Computed values

PBEsol gives Mn2HgSi in P4/mmm (remark: another spin order may be lower) a net moment of 4.75 μB/formula unit.

r2SCAN predicts that Y2ZrO5 in Cmc21 has a total spin moment per formula unit of 0.00 μB.

HSE06 predicts that Cd3SiO5 in P-43m has a magnetic moment per formula unit of 0.00 μB.

r2SCAN predicts that Cs2VI3F in Immm (remark: another spin order may be lower) has a magnetic moment of 3.00 μB per formula unit.